First-principles data

## ZnSiP2 (space group C2)
hybrid DFT (HSE06) results
cell volume V (8 atoms): 152.3 Å³
volume per atom: 19.04 Å³

## Sc8BiSbTe6 (space group Fmm2)
SevenNet-0 (machine-learned potential) results
cell volume V (Z = 4): 1661 Å³

## TiW2 (space group P6_3/mmc)
r2SCAN+SOC results
cell volume V (12 atoms): 206.1 Å³

## wurtzite AlN (space group P63mc)
DFT (r2SCAN) results
cell volume V: 41.61 Å³
number of formula units Z: 2

## HfFeRhTl (space group F-43m)
r2SCAN-L results
cell volume V: 261.5 Å³
number of atoms in the cell: 16

## Ag2HgSiS2Se2 (space group C2)
DFT (PBEsol) results
cell volume V (16 atoms): 370.9 Å³
volume per atom: 23.18 Å³

## CaNb2O4 (space group Pbcm)
DFT (PBEsol) results
cell volume V: 346.4 Å³
number of atoms in the cell: 28

## In4GaN5 (space group Pna21)
r2SCAN+rVV10 results
cell volume V (40 atoms): 580.8 Å³

## ZrIrCuAl (space group P4_2/mmc)
DFT (PBEsol) results
cell volume V (Z = 2): 122.9 Å³
volume per atom: 15.36 Å³

## TcFe5Ga4 (space group Pmmm)
DFT (r2SCAN) results
cell volume V (10 atoms): 130.6 Å³
volume per atom: 13.06 Å³

## Ta2RuCo3Ni2 (space group Cmmm)
DFT (PBEsol) results
cell volume V (Z = 2): 195.2 Å³

## Al2SeS (space group P6_3mc)
PBE+D3(BJ) results
cell volume V: 183.5 Å³
number of formula units Z: 2
volume per atom: 22.93 Å³

## TaRuRh2 (space group P4/mmm)
BEEF-vdW results
cell volume V (Z = 1): 59.61 Å³

## Zn6PbS6Se (space group R3m)
hybrid DFT (HSE06) results
cell volume V (hexagonal axes): 928.4 Å³
number of atoms in the cell: 42
volume per atom: 22.11 Å³

## TiCoBi (space group F-43m)
DFT (r2SCAN) results
cell volume V (12 atoms): 214.5 Å³

## CoAlSi6 (space group R-3)
DFT (r2SCAN) results
cell volume V (hexagonal axes, Z = 3): 361.0 Å³